YSc2InN4 in R3m, #160
functional: PET-MAD-S 1.6+D3(BJ) (machine-learned potential)
unit-cell volume (hexagonal axes): 294.3 Å³
number of atoms in the cell: 24

Ti2AlSb3 in P-4m2, #115
functional: GGA-PBEsol
conventional cell volume (6 atoms): 118.9 Å³

Pb2STe in R3m, #160
functional: GGA-PBEsol
volume of the unit cell (hexagonal axes): 454.0 Å³
number of formula units Z: 3

CsBeInI4 in P21/m, #11
functional: r²SCAN+rVV10
unit cell volume (Z = 2): 546.0 Å³
volume per atom: 39.00 Å³

Pt3Pd5Si8 in Pm, #6
functional: GGA-PBEsol
unit cell volume: 234.9 Å³
number of atoms in the cell: 16

Cs2KMoF6 in Fm-3m, #225
functional: BEEF-vdW
unit cell volume: 853.3 Å³
number of formula units Z: 4

ThRhC2 in Amm2, #38
functional: r²SCAN
volume of the conventional unit cell: 116.3 Å³
number of formula units Z: 2

SrCo2Si2 in Fddd, #70
functional: r²SCAN
cell volume V (Z = 8): 679.2 Å³

Dy3CuSiS7 in P63, #173
functional: r²SCANh
conventional cell volume (24 atoms): 477.8 Å³
volume per atom: 19.91 Å³

Fe3Ag in Pm-3m, #221
functional: r²SCAN
cell volume: 53.72 Å³
number of formula units Z: 1

CaZn3O4 in Pm, #6
functional: rigid-ion Morse (force field)
volume of the unit cell (8 atoms): 104.8 Å³
volume per atom: 13.09 Å³

Hf3Si3N8 in C2, #5
functional: HSE06
unit-cell volume: 322.5 Å³
number of formula units Z: 2